Computed values

Compound & Theory & Remark & Result \\
\hline
GaN–In₀.₀₆₂₅Al₀.₅Ga₀.₄₃₇₅N heterointerface, (0001) orientation, at the in-plane lattice constant of GaN & HSE06 + spin-orbit coupling & this method failed a lab check: barrier for holes & hole barrier from the first layer into the second 0.220 eV \\
SrZrO3/NaTaO3 on KTaO3(001) & a dielectric-dependent hybrid + spin-orbit coupling & - & hole barrier from the first layer into the second -0.305 eV; computed first layer's gap 5.897 eV; computed second layer's gap 4.064 eV \\
Zn₀.₄₃₇₅Cd₀.₅₆₂₅Se–In₀.₅₆₂₅Al₀.₄₃₇₅As₀.₁₂₅P₀.₄₃₇₅Sb₀.₄₃₇₅ heterointerface, (110) orientation, at the in-plane lattice constant of InP & HSE06 + spin-orbit coupling & - & hole barrier from the first layer into the second -1.128 eV; computed first layer's gap 1.684 eV; computed second layer's gap 1.283 eV \\
Ge–In₀.₃₁₂₅Al₀.₆₈₇₅As₀.₇₅P₀.₂₅ heterointerface, (110) orientation, at the in-plane lattice constant of Ge & HSE06 + spin-orbit coupling & - & hole barrier from the first layer into the second 0.952 eV; computed first layer's gap 0.716 eV; computed second layer's gap 1.73 eV \\
Ba₀.₅Sr₀.₅TiO₃–BaHf₀.₂₅Ti₀.₇₅O₃ heterointerface, (001) orientation, at the in-plane lattice constant of Ba₀.₅Sr₀.₅TiO₃ & a dielectric-dependent hybrid + spin-orbit coupling & - & hole barrier from the first layer into the second 0.291 eV; computed first layer's gap 3.286 eV; computed second layer's gap 3.484 eV \\
In0.1875Ga0.8125P0.625Sb0.375/Ge on GaAs(110) & HSE06 + spin-orbit coupling & - & hole barrier from the first layer into the second -0.241 eV; computed first layer's gap 1.093 eV; computed second layer's gap 0.711 eV \\
Hg₀.₅Mg₀.₅S–GaP₀.₆₂₅Sb₀.₃₇₅ heterointerface, (110) orientation, at the in-plane lattice constant of GaAs & HSE06 + spin-orbit coupling & - & hole barrier from the first layer into the second -1.581 eV; computed first layer's gap 2.008 eV \\
Al₀.₈₁₂₅Ga₀.₁₈₇₅N–AlN heterointerface, (0001) orientation, at the in-plane lattice constant of Al₀.₈₁₂₅Ga₀.₁₈₇₅N & HSE06 + spin-orbit coupling & this method failed a lab check: barrier for holes & hole barrier from the first layer into the second 0.074 eV \\